| Crystal | Symmetry | Functional | Remark | Result |
|---|---|---|---|---|
| rhombohedral Bi2SSe2 | No. 166 | SevenNet-l3i5+D3(BJ) (machine-learned potential) | - | unit cell volume (hexagonal axes) 408.6 Å³; number of atoms in the cell 15 |
| tetragonal CClAs | No. 107 | HSE06+D3 | - | unit-cell volume (Z = 2) 222.0 Å³ |
| tetragonal GeSb2S4 | No. 119 | PBEsol | - | conventional cell volume (Z = 2) 313.2 Å³ |
| triclinic MnCr2S4 | No. 2 | r2SCAN | doubtful | unit cell volume 122.6 Å³; number of formula units Z 1; volume per atom 17.51 Å³ |
| hexagonal MoReS4 | No. 187 | PBE+D3(BJ) | - | volume of the unit cell (6 atoms) 102.1 Å³; volume per atom 17.01 Å³ |
| orthorhombic Ga3N2As | No. 44 | PBE+D4 | - | conventional cell volume 175.3 Å³; number of formula units Z 2 |
| rhombohedral NiCO3 | No. 167 | optB86b-vdW | - | unit cell volume (hexagonal axes) 268.5 Å³; number of atoms in the cell 30 |
| rhombohedral KCu4P3 | No. 166 | PET-OMat-S (machine-learned potential) | - | unit-cell volume (hexagonal axes) 422.1 Å³; number of formula units Z 3 |
| rock-salt ZrN | Fm-3m | LDA | - | unit-cell volume (Z = 4) 92.46 Å³ |
| xenotime HoPO4 | - | MS2 | - | unit cell volume 280.3 Å³; number of formula units Z 4; volume per atom 11.68 Å³ |
| Ta2O5 | C2/m | SevenNet-l3i5 (machine-learned potential) | - | cell volume V (Z = 2) 192.5 Å³; volume per atom 13.75 Å³ |
| orthorhombic SnGeO4 | No. 65 | PBEsol | - | cell volume V 132.0 Å³; number of atoms in the cell 12 |
| monoclinic BeHgPbSe4 | No. 5 | MACE-MPA-0 (machine-learned potential) | - | volume of the conventional unit cell 389.3 Å³; number of atoms in the cell 14; volume per atom 27.81 Å³ |
| tetragonal NbO | No. 119 | PBEsol | - | cell volume 49.70 Å³; number of atoms in the cell 4 |
| orthorhombic Mg3GeO4 | No. 65 | PBE | - | volume of the conventional unit cell (Z = 2) 171.6 Å³ |
| tetragonal Na2CdCl4 | No. 81 | r2SCAN+rVV10 | - | volume of the conventional unit cell 179.0 Å³; number of atoms in the cell 7; volume per atom 25.57 Å³ |